{"compound": "SnKBr3", "space_group": "No. 161", "method": "r2SCAN", "volume of the conventional unit cell (hexagonal axes) [Å³]": 1162, "number of atoms in the cell": 30}
{"compound": "HgCuAgSiS4", "space_group": "No. 82", "method": "r2SCAN", "cell volume (Z = 2) [Å³]": 331.1}
{"compound": "Ba3La2Si3", "space_group": "P63/mcm", "method": "r2SCAN", "unit cell volume (16 atoms) [Å³]": 557.1}
{"compound": "AgCl", "space_group": "No. 186", "method": "PET-OMat-S (machine-learned potential)", "unit cell volume [Å³]": 110.6, "number of atoms in the cell": 4}
{"compound": "ZnNaRbSe2", "space_group": "No. 15", "method": "PBEsol", "unit cell volume (Z = 4) [Å³]": 568.5}
{"compound": "Cs5GeO3(NH)(NH2)", "space_group": "P1", "method": "r2SCAN", "unit cell volume [Å³]": 294.7, "number of formula units Z": 1}
{"compound": "AlB2-type UB2", "method": "BEEF-vdW", "unit cell volume [Å³]": 33.30, "number of atoms in the cell": 3}
{"compound": "Ni2ZrGe2", "space_group": "I4/mmm", "method": "HSE12s+SOC", "volume of the unit cell (Z = 2) [Å³]": 144.9, "volume per atom [Å³]": 14.49}
{"compound": "Cu2NiSn", "space_group": "P4/mmm", "method": "optB88-vdW", "unit cell volume (Z = 1) [Å³]": 56.43}
{"compound": "LaGaAsF", "space_group": "P4/nmm", "method": "HSE06", "unit cell volume (Z = 2) [Å³]": 165.8}
{"compound": "Mn7Ca6NaTe14", "space_group": "No. 13", "method": "r2SCAN", "volume of the unit cell [Å³]": 1791, "number of atoms in the cell": 56}
{"compound": "YLuSi2", "space_group": "Amm2", "method": "r²SCAN+D3(BJ)", "conventional cell volume [Å³]": 163.8, "number of formula units Z": 2}
{"compound": "HgZn2STe2", "space_group": "No. 44", "method": "Stillinger-Weber (force field)", "unit cell volume [Å³]": 324.5, "number of formula units Z": 2, "volume per atom [Å³]": 27.05}
{"compound": "Al2ZnRe6", "space_group": "No. 139", "method": "r2SCAN", "volume of the conventional unit cell (Z = 2) [Å³]": 255.8}
{"compound": "CuSrKBr4", "space_group": "No. 11", "method": "r²SCAN+rVV10", "volume of the conventional unit cell [Å³]": 414.8, "number of formula units Z": 2}
{"compound": "Sb2O2Se", "space_group": "No. 11", "method": "r²SCAN+D3(BJ)", "unit cell volume (10 atoms) [Å³]": 227.6}
{"compound": "YAlIn2", "space_group": "P4/mmm", "method": "PET-MAD-S 1.6 (machine-learned potential)", "cell volume V (4 atoms) [Å³]": 90.52, "volume per atom [Å³]": 22.63}
{"compound": "TiGaSbO6", "space_group": "No. 102", "method": "r²SCAN+U", "unit cell volume [Å³]": 192.1, "number of atoms in the cell": 18}
{"compound": "rock-salt PbSe", "space_group": "Fm-3m", "method": "SevenNet-l3i5 (machine-learned potential)", "unit cell volume (Z = 4) [Å³]": 240.7, "volume per atom [Å³]": 30.08}
{"compound": "Mo2Se3Te", "space_group": "No. 156", "method": "PET-OMAD-S+D3(BJ) (machine-learned potential)", "unit cell volume (12 atoms) [Å³]": 235.6, "volume per atom [Å³]": 19.63}
{"compound": "Y2PuN3", "space_group": "C2/m", "method": "r2SCAN", "unit-cell volume (24 atoms) [Å³]": 355.9}
{"compound": "GaLaTe2", "space_group": "No. 26", "method": "r2SCAN", "cell volume [Å³]": 509.1, "number of formula units Z": 4}
{"compound": "Nb5Si", "space_group": "Cmmm", "method": "BEEF-vdW", "cell volume V (12 atoms) [Å³]": 207.8}
{"compound": "Sn2NbSSe5", "space_group": "No. 156", "method": "rev-vdW-DF2", "unit cell volume [Å³]": 217.1, "number of formula units Z": 1}
{"compound": "Lu3LaO4F4", "space_group": "No. 44", "method": "SevenNet-0 (machine-learned potential)", "volume of the conventional unit cell (Z = 2) [Å³]": 326.5}
{"compound": "RuZrLiSb", "space_group": "No. 216", "method": "SCAN+rVV10", "cell volume V (Z = 4) [Å³]": 260.3}
{"compound": "B2 CaPd", "method": "SCAN", "cell volume [Å³]": 42.64, "number of formula units Z": 1, "volume per atom [Å³]": 21.32}
{"compound": "bcc Sb", "method": "PBEsol", "volume of the unit cell [Å³]": 51.63, "number of atoms in the cell": 2}
{"compound": "In6ZrHf", "space_group": "No. 123", "method": "r2SCAN", "volume of the conventional unit cell (16 atoms) [Å³]": 354.6}
{"compound": "Ni2Ta", "space_group": "No. 65", "method": "HSE12", "unit cell volume [Å³]": 153.2, "number of atoms in the cell": 12, "volume per atom [Å³]": 12.77}
{"compound": "Pd2BaP2", "space_group": "No. 139", "method": "r2SCAN", "cell volume [Å³]": 189.8, "number of atoms in the cell": 10, "volume per atom [Å³]": 18.98}
{"compound": "Al4NiCu3", "space_group": "No. 229", "method": "LDA", "unit cell volume [Å³]": 193.6, "number of atoms in the cell": 16, "volume per atom [Å³]": 12.10}